Computed values

1. Al3 Hf1 Ir2 in Pmc2<sub>1</sub>: r²SCAN unit cell volume 188.0 Å³, number of atoms in the cell 12
2. chalcopyrite CuTlTe<sub>2</sub>: HISS unit-cell volume (Z = 4) 494.6 Å³
3. Cd2 Mg1 S4 Zn1 in P3m1: GGA-PBEsol unit cell volume 182.3 Å³, number of formula units Z 1, volume per atom 22.79 Å³
4. F1 N1 Sr1 Zn1 in P4/nmm: GGA-PBEsol cell volume V (8 atoms) 111.4 Å³
5. Li32ScHf15N31 in Cm: r²SCAN cell volume 1586 Å³, number of formula units Z 2
6. Ra1 S2 in C2/c: r²SCAN cell volume V 386.0 Å³, number of formula units Z 4, volume per atom 32.16 Å³
7. rock-salt beryllium monoxide: MACE-MPA-0 (machine-learned potential) unit-cell volume (8 atoms) 48.80 Å³
8. Rh3Zn2Sn in P4/mmm: r²SCAN cell volume 86.40 Å³, number of atoms in the cell 6, volume per atom 14.40 Å³
9. B11 TiAg in P4/nmm: SevenNet-0 (machine-learned potential) unit cell volume 70.13 Å³, number of formula units Z 2, volume per atom 17.53 Å³
10. F1 Ga1 Mo1 O4 in P4/nmm: HSE volume of the unit cell 184.6 Å³, number of atoms in the cell 14
11. Ga3Al2P5 in Cm: DFT-LDA cell volume V 397.1 Å³, number of formula units Z 2
12. Mg4Rh3Ni in R-3m: revTPSS cell volume V (hexagonal axes, 24 atoms) 347.3 Å³
13. CeMg2Cd3Zn in Fmm2: GGA-PBE unit cell volume 632.0 Å³, number of formula units Z 4, volume per atom 22.57 Å³
14. N1 O2 Sr1 V1 in P4mm: PET-OMAD-S (machine-learned potential) unit-cell volume 60.20 Å³, number of formula units Z 1
15. C2 Ga1 In1 Mn6 in Fm-3m: GGA-PBEsol conventional cell volume 442.5 Å³, number of formula units Z 4
16. Ag1 Cu3 Pd6 Sr2 in P-6m2: r²SCAN conventional cell volume (12 atoms) 217.0 Å³
17. Co3 Nb1 Si4 in R3: MS-PBEl cell volume (hexagonal axes, 24 atoms) 292.3 Å³, volume per atom 12.18 Å³
18. CuAlSnSe4 in I-4: r²SCAN unit-cell volume (14 atoms) 352.2 Å³
19. Bi2 Ge1 O5 in Cmc2<sub>1</sub>: HSE volume of the conventional unit cell (Z = 4) 475.8 Å³
20. Sr2FeVO6 in P4/mmm: MACE-MPA-0 (machine-learned potential) unit cell volume (10 atoms) 121.7 Å³
21. Cr1 Cu2 N1 Zn1 in P4/mmm: MACE-MPA-0 (machine-learned potential) unit-cell volume (5 atoms) 58.52 Å³
22. Mg6ZnS7 in R-3m: PW91 volume of the conventional unit cell (hexagonal axes) 756.2 Å³, number of formula units Z 3, volume per atom 18.01 Å³
23. BaAg2SnSe4 in I-42m: mBEEF unit-cell volume 468.5 Å³, number of atoms in the cell 16
24. La1 O1 Sb1 Zn1 in P4/nmm: r²SCAN unit-cell volume (8 atoms) 171.6 Å³
25. ZrPtCu2 in P4/mmm: BLYP unit cell volume (4 atoms) 66.68 Å³, volume per atom 16.67 Å³
26. Ca1 F5 Tl1 in C2/c: r²SCAN cell volume 471.8 Å³, number of formula units Z 4
27. Nb1 O6 Sc1 Sr2 in Fm-3m: BEEF-vdW unit cell volume 547.0 Å³, number of formula units Z 4
28. CoHfS3 in R-3m: r2SCAN+rVV10 cell volume (hexagonal axes, 30 atoms) 610.5 Å³, volume per atom 20.35 Å³
29. O2 Sn1 Zn1 in P4mm: PBE+D3(BJ) conventional cell volume (Z = 1) 67.00 Å³
30. Pb1 Rh6 Sn1 in Cmmm: HSE cell volume V 243.9 Å³, number of formula units Z 2, volume per atom 15.24 Å³
31. Pt2TiO6 in P42/mnm: r2SCAN+U unit cell volume 193.7 Å³, number of formula units Z 2
32. P1 Sb1 Sn1 Zn1 in I2<sub>1</sub>2<sub>1</sub>2<sub>1</sub>: r2SCAN+rVV10 unit cell volume 423.8 Å³, number of formula units Z 4, volume per atom 26.49 Å³